Crystal  Space group  Method  Formation energy per oxygen atom in the random phase approximation [eV]
ordered Hf0.25Zr0.75O2  I-42m, no. 121  derived from the RPA on formation and cohesion (on r2SCAN's orbitals)  -5.53